DFT results

At the r2SCAN+SOC level, Ag2Al (Cmcm) shows a unit cell volume of 196.9 Å³, a number of formula units Z of 4 and a volume per atom of 16.41 Å³.
According to hybrid DFT (HSE06), Rh3Al (P63/mmc) has a unit cell volume (Z = 2) of 107.9 Å³ and a volume per atom of 13.49 Å³.
According to WC, SrAg₂Te₂ (P3̄m1) has a unit cell volume of 139.7 Å³ and a number of formula units Z of 1.
At the BEEF-vdW level, tetragonal bismuth(III) oxyiodide shows a volume of the conventional unit cell (Z = 2) of 164.1 Å³.
At the DFT (r2SCAN) level, diindium trisulfide (C2/m) shows a volume of the conventional unit cell of 464.2 Å³, a number of formula units Z of 4 and a volume per atom of 23.21 Å³.
According to DFT (r2SCAN), HoCd (Pm3̄m) has a unit cell volume (2 atoms) of 50.72 Å³ and a volume per atom of 25.36 Å³.
According to DFT (LDA), Ni₄GeSi₃ (Pm) has a conventional cell volume of 94.10 Å³, a number of formula units Z of 1 and a volume per atom of 11.76 Å³.
According to r2SCAN+SOC, Ca₃Zn₃BiSb₂H₃ (R3) has a cell volume (hexagonal axes, 36 atoms) of 718.7 Å³.
According to MACE-MPA-0 (machine-learned potential), Cd4SeTe3 (P4/mmm) has a unit cell volume of 222.2 Å³ and a number of formula units Z of 1.
According to DFT-PBEsol, Ba₂TaSnO₆ (P4/mmm) has a unit-cell volume (Z = 1) of 148.8 Å³ and a volume per atom of 14.88 Å³.
According to DFT-PBE, Au₃Ag₂ (P4/mmm) has a volume of the conventional unit cell (Z = 2) of 181.7 Å³.
At the MACE-MPA-0 (machine-learned potential) level, Cr₃Mo₃Ge₂ (R32) shows a unit cell volume (hexagonal axes) of 332.5 Å³ and a number of formula units Z of 3.